First-principles data

According to LAK, B₂NP (I4̄2d) has a cell volume V of 139.7 Å³ and a number of formula units Z of 4.
At the GGA-PBEsol level, LiYF4 (I41/a) shows a cell volume V of 284.2 Å³ and a number of atoms in the cell of 24.
According to r2SCAN+rVV10, ZrSn2Se6 (C2/c) has a cell volume V of 1016 Å³, a number of formula units Z of 4 and a volume per atom of 28.21 Å³.
At the WC level, NaInHfF₆ (P312) shows a cell volume V (9 atoms) of 166.3 Å³.
At the RPBE level, NaCl-type InAs shows a cell volume V of 194.9 Å³ and a number of formula units Z of 4.
At the GGA-PBE level, NiTi₄N₃ (P6₃/mmc) shows a cell volume V of 172.8 Å³ and a number of atoms in the cell of 16.
According to GGA-PBE, Mg₂SnSiN₄ (Pc) has a cell volume V of 200.0 Å³ and a number of formula units Z of 2.
According to PET-OMAD-S (machine-learned potential), W₃As₄ (I4/mmm) has a cell volume V of 220.0 Å³ and a number of formula units Z of 2.
According to r²SCAN, Zr₂GeAs₃ (P4̄m2) has a cell volume V of 114.3 Å³ and a number of formula units Z of 1.
According to MACE-MPA-0 (machine-learned potential), ordered Hf₀.₅Zr₁.₅RuN₃ (P3̄m1) has a cell volume V (12 atoms) of 140.7 Å³.
According to r²SCAN, Ba₂MgSn₂ (C2/m) has a cell volume V (Z = 4) of 707.5 Å³.
At the rev-vdW-DF2 level, In₂TeSe (P6̄m2) shows a cell volume V of 262.7 Å³, a number of formula units Z of 2 and a volume per atom of 32.84 Å³.
At the AM05 level, K₂LiFeH₆ (P4/mmm) shows a cell volume V (10 atoms) of 113.8 Å³.
According to GGA-PBEsol, BeHg₂Zn₂Se₅ (I4̄m2) has a cell volume V (20 atoms) of 469.8 Å³ and a volume per atom of 23.49 Å³.
According to PET-MAD-S 1.6+D3(BJ) (machine-learned potential), ZrSn₂S₃Se₃ (P3m1) has a cell volume V (9 atoms) of 220.2 Å³.
At the r²SCAN level, La₁₁Mg₉Ag₄ (Cmmm) shows a cell volume V (Z = 2) of 1425 Å³.
According to r2SCAN+U, CoCrO₄·H₂O (C2/c) has a cell volume V (Z = 4) of 389.2 Å³.
At the PET-OMat-S (machine-learned potential) level, Ti5VC2 (Pm) shows a cell volume V (Z = 1) of 112.5 Å³.
According to rigid-ion Morse (force field), ScZnAlO4 (R3m) has a cell volume V (hexagonal axes) of 223.7 Å³, a number of atoms in the cell of 21 and a volume per atom of 10.65 Å³.
At the r2SCAN+rVV10 level, ordered ZnSe₀.₈₇₅S₀.₁₂₅ (F4̄3m) shows a cell volume V (64 atoms) of 1410 Å³ and a volume per atom of 22.03 Å³.
At the PET-OMat-S (machine-learned potential) level, ordered Hf₁.₅Ti₀.₅CN (P4/mmm) shows a cell volume V of 92.86 Å³, a number of atoms in the cell of 8 and a volume per atom of 11.61 Å³.
According to r²SCAN, L10 VPt has a cell volume V of 28.00 Å³ and a number of formula units Z of 1.
According to r2SCAN+U, Zn₇Ni₈FeO₁₆ (R3̄m) has a cell volume V (hexagonal axes) of 909.1 Å³, a number of formula units Z of 3 and a volume per atom of 9.470 Å³.
According to PET-OMat-S+D3(BJ) (machine-learned potential), Rb2NaRhF6 (Fm-3m) has a cell volume V of 622.1 Å³ and a number of formula units Z of 4.